Computed values

## Fr3InS3 in C2/m
r2SCAN+rVV10 results
mean atomic volume: 38.2 Å3/atom

## Fe2Cr3Se8 in R3m
PBEsol results
mass per unit volume: 5.853 g cm⁻³
avg. NN distance r_NN: 2.370 Å
lattice parameter a: 7.162 Å
unit cell dimension c: 17.23 Å
average first-shell bond length around the Se site: 2.438 Å

## CsKLiBi in R3m
r2SCAN results
conduction-band effective mass: 0.10 m_e

## Mo0.5Nb0.32Ni0.18 amorphous alloy
r2SCAN results
remark: a learned potential made the glass; some cells are partly ordered
specific heat capacity in the harmonic approximation at 500 K: 0.277 J g⁻¹ K⁻¹
specific heat capacity in the harmonic approximation at 600 K: 0.278 J g⁻¹ K⁻¹